First-principles data

| compound | space group | theory | total magnetic moment [μB per formula unit] |
|---|---|---|---|
| Cm2TeI2 | #166 | r²SCAN+rVV10 | 0.00 |
| Li3CmS3 | #148 | r2SCAN meta-GGA | 0.00 |